Simulation summary

When O6Ru2Yb (P-31m) is calculated with r2SCAN, the Yb spin moment magnitude (with SOC) is 0.70 μB and the Ru spin moment magnitude (with SOC) is 1.33 μB.
When NiO6PtSr2 (Cm) is calculated with r2SCAN+U, the Ni spin moment magnitude (with SOC) is 1.65 μB, the Pt spin moment magnitude (with SOC) is 0.41 μB and the O spin moment magnitude (with SOC) is 0.11 μB.
We ran r2SCAN on BaNpO6Tc (P312) and found that its Np spin moment magnitude (with SOC) is 1.16 μB and its Tc spin moment magnitude (with SOC) is 1.58 μB.
We ran r2SCAN+U+rVV10 on BrI3Ni2 (C2/m) and found that its Ni spin moment magnitude (with SOC) is 1.54 μB and its I spin moment magnitude (with SOC) is 0.15 μB.